[DFT (PBEsol)] α-LiAlO2 (R-3m), +3.38% shear strain between [0001] and [1-100]: G_Hill = 106.9 GPa, Young's modulus (Voigt–Reuss–Hill average) = 258.1 GPa, strain energy per atom = 1.898 meV/atom, shear stress σs = 2.255 GPa, Voigt-Reuss-Hill Poisson ratio ν_VRH = 0.208